Calculations on LaAuZn₂Ge (space group #44) with r2SCAN meta-GGA yield an absorption of a small sphere in water (400 to 700 nm) of 15 μm²/μm³ and an absorption of a small sphere in water (700 to 1350 nm) of 5.9 μm²/μm³.
Calculations on LaMg3In2 (space group C2/m) with r2SCAN meta-GGA yield an absorption of a small sphere in water (400 to 700 nm) of 13 μm²/μm³ and an absorption of a small sphere in water (700 to 1350 nm) of 3.7 μm²/μm³.
With r2SCAN meta-GGA, we obtain for RhCu₂Al₇ (space group #128) an absorption of a small sphere in water (400 to 700 nm) of 8.5 μm²/μm³ and an absorption of a small sphere in water (700 to 1350 nm) of 3.8 μm²/μm³.
With r2SCAN meta-GGA, we obtain for BaCaAu₂In₂ (space group #164) an absorption of a small sphere in water (400 to 700 nm) of 29 μm²/μm³ and an absorption of a small sphere in water (700 to 1350 nm) of 5.8 μm²/μm³.
Calculations on Ti₃ON₃ (space group #217) with r2SCAN meta-GGA yield an absorption of a small sphere in water (400 to 700 nm) of 6.9 μm²/μm³ and an absorption of a small sphere in water (700 to 1350 nm) of 12 μm²/μm³.
Calculations on CaCu8P4 (space group I4/m) with r2SCAN meta-GGA yield an absorption of a small sphere in water (400 to 700 nm) of 13 μm²/μm³ and an absorption of a small sphere in water (700 to 1350 nm) of 8.1 μm²/μm³.
Calculations on Sc3CSb (space group Cmmm) with r2SCAN meta-GGA yield an absorption of a small sphere in water (400 to 700 nm) of 13 μm²/μm³ and an absorption of a small sphere in water (700 to 1350 nm) of 7.5 μm²/μm³.
With r2SCAN meta-GGA, we obtain for TaW₃ (space group #123) an absorption of a small sphere in water (400 to 700 nm) of 12 μm²/μm³ and an absorption of a small sphere in water (700 to 1350 nm) of 4.4 μm²/μm³.
With r2SCAN meta-GGA, we obtain for Ta14NbSn (space group Cmmm) an absorption of a small sphere in water (400 to 700 nm) of 16 μm²/μm³ and an absorption of a small sphere in water (700 to 1350 nm) of 4.6 μm²/μm³.
With r2SCAN+rVV10, we obtain for SrPtSb2 (space group P21/m) an absorption of a small sphere in water (400 to 700 nm) of 19 μm²/μm³ and an absorption of a small sphere in water (700 to 1350 nm) of 7.6 μm²/μm³.
Calculations on Yb₂Ni₃B₆ (space group #65) with r2SCAN meta-GGA yield an absorption of a small sphere in water (400 to 700 nm) of 19 μm²/μm³ and an absorption of a small sphere in water (700 to 1350 nm) of 4.5 μm²/μm³.
With r2SCAN meta-GGA, we obtain for KLi₄Ag₃F₁₂ (space group #204) an absorption of a small sphere in water (400 to 700 nm) of 2.7 μm²/μm³ and an absorption of a small sphere in water (700 to 1350 nm) of 0.22 μm²/μm³.